Calculated properties

r²SCAN+U gives SrLaFeMoO6 (P2_1, monoclinic) (remark: the magnetic order is undecided) a net magnetic moment of 3.0 μB per formula unit.
r2SCAN meta-GGA predicts that SrLaCd2Ge2 (P-3m1, trigonal) has a magnetic moment per formula unit of 0.00 μB.
GGA-PBE predicts that KLiSn4Te5 (I-4) has a net magnetic moment per f.u. of 0.00 μ_B.
r2SCAN meta-GGA predicts that KCuCl2F (I4/mcm, tetragonal) has a net moment of 0.00 μB/formula unit.
LDA+SOC gives Ca2CoAlO6 (C2/m, monoclinic) (remark: another spin order may be lower) a net magnetic moment per f.u. of 2.0 μ_B.
r²SCAN+rVV10 gives Cu3(TeO3)2Br2 (C2/m, monoclinic) a net magnetic moment of 0.00 μB/formula unit.
r²SCAN+U gives Hf2Mo2I5Cl9 (P1, triclinic) a magnetic moment of 0.00 μB per formula unit.
r2SCAN meta-GGA predicts that Sc8Fe2Al (C2/m, monoclinic) has a net magnetic moment of 0.00 μB/formula unit.